Compound & Space group & Method & Result \\
\hline
Au$_2$KAsO$_4$ & I-42m & optB86b-vdW & volume of the unit cell 245.8 Å³; number of formula units Z 2 \\
SnGe$_3$Se$_4$ & Pm-3m & rev-vdW-DF2 & conventional cell volume 189.4 Å³; number of formula units Z 1; volume per atom 23.68 Å³ \\
Si2GeSn & P-4m2 & GGA-PBEsol & unit cell volume 96.03 Å³; number of atoms in the cell 4 \\
BiRu$_3$Hf$_3$P$_2$ & P-6 & GGA-PBEsol & volume of the unit cell 146.4 Å³; number of formula units Z 1 \\
ReVMo$_2$S$_8$ & Pmm2 & r2SCAN+D3(BJ) & unit-cell volume (Z = 1) 207.5 Å³ \\
Au$_3$Pd$_3$Sc & R-3 & GGA-PBEsol & volume of the conventional unit cell (hexagonal axes, Z = 6) 677.9 Å³ \\
RhNiY$_3$ & P2$_1$/m & r²SCAN & volume of the conventional unit cell 230.5 Å³; number of atoms in the cell 10; volume per atom 23.05 Å³ \\
Ga$_4$Zr$_3$LuLa$_2$ & C222 & PET-OMAD-S (machine-learned potential) & volume of the unit cell 467.4 Å³; number of atoms in the cell 20; volume per atom 23.37 Å³ \\
ZnAgYP$_2$ & P3m1 & PET-MAD-S 1.6 (machine-learned potential) & unit cell volume 96.91 Å³; number of atoms in the cell 5 \\
Zn$_2$MgO$_3$ & P3m1 & GGA-PBEsol & volume of the unit cell (12 atoms) 141.8 Å³; volume per atom 11.82 Å³ \\
NdBO3 & P-1 & PBE0 & volume of the conventional unit cell (Z = 4) 248.4 Å³; volume per atom 12.42 Å³ \\
GaCu$_2$AgS$_4$ & Pmn2$_1$ & GGA-PBEsol & volume of the conventional unit cell (16 atoms) 300.1 Å³ \\
K$_2$Zn$_3$Se$_4$O$_{12}$ & C2/c & r2SCAN+rVV10 & unit cell volume (Z = 4) 1315 Å³ \\
NiPtFe$_3$Mn & Pm & GGA-PBEsol & cell volume 69.89 Å³; number of formula units Z 1; volume per atom 11.65 Å³ \\
MnCrO$_2$F$_2$ & Cmmm & rVV10 & unit cell volume 131.2 Å³; number of formula units Z 2 \\
Ga$_2$InPd$_2$RuMg$_3$ & Amm2 & HSE & cell volume 306.2 Å³; number of atoms in the cell 18 \\